When mobile electrons in C₁₂H₁₀Cl₂HgN₂O₄ [P1̄, no. 2] is calculated with HSE06 with spin–orbit coupling (remark: The electrons are so heavy that they may hop rather than move in bands, which the calculation assumes), the maximum PF/τ at 300 K is 3.9 ×10¹⁰ W/(m K² s), the maximum PF/τ at 600 K is 7.8 ×10¹⁰ W/(m K² s) and the maximum PF/τ at 900 K is 9.6 ×10¹⁰ W/(m K² s).
We ran r2SCAN on S 2p in ordered ZnSe₀.₈₇₅S₀.₁₂₅ [F4̄3m, no. 216] (reference: 2H-TaS2, in space group 194) and found that its VBM-referenced binding energy (BE) is 161.32 eV, its core-level shift (CLS) is 0.51 eV, its core-level shift excluding final-state screening is -0.11 eV and its final-state screening contribution to the chemical shift is 0.62 eV.